Calculated properties

At the r2SCAN level, TiTc [Pm-3m] shows a magnetic moment of 0.00 μB per formula unit.
At the r2SCAN level, Ag3Au5 [Cmmm] shows a magnetic moment of 0.00 μB per formula unit.
At the r2SCAN level, Ta2Fe [I4/mcm] shows a magnetic moment of 0.00 μB per formula unit.
According to r2SCAN, Li3AuSe2 [Ibam] has a magnetic moment of 0.00 μB per formula unit.
According to r2SCAN, Mg4FeRh5 [P4/mmm] has a magnetic moment of 4.57 μB per formula unit.
At the PBEsol+SOC level, In2CoSn [P63/mmc] (remark: another spin order may be lower) shows a magnetic moment of 0.64 μB per formula unit.
At the HSE12 level, Fe6IrSi [R-3m] (remark: another spin order may be lower) shows a magnetic moment of 19.17 μB per formula unit.
At the PBEsol level, Ca2MgH6 [I4/mmm] shows a magnetic moment of 0.00 μB per formula unit.
At the r2SCAN level, Mg6As [Cmcm] shows a magnetic moment of 0.00 μB per formula unit.
According to r2SCAN, BaV2O6 [Pmc21] has a magnetic moment of 0.00 μB per formula unit.
At the r2SCAN level, NiIrSi [Pnma] shows a magnetic moment of 0.00 μB per formula unit.
According to HSE06, CoNi4Pd [P4/mmm] (remark: another spin order may be lower) has a magnetic moment of 5.81 μB per formula unit.
At the r2SCAN+D4 level, Au3TeI [R3m] shows a magnetic moment of 0.00 μB per formula unit.
According to LDA, Sr2Fe3O5 [Cmmm] (remark: another spin order may be lower) has a magnetic moment of 9.85 μB per formula unit.
According to revPBE, half-Heusler MnNiSb [F-43m] has a magnetic moment of 4.02 μB per formula unit.
According to v2-sregTM, Cu4Pd2Co8NiPt [I4/mmm] (remark: another spin order may be lower) has a magnetic moment of 16.04 μB per formula unit.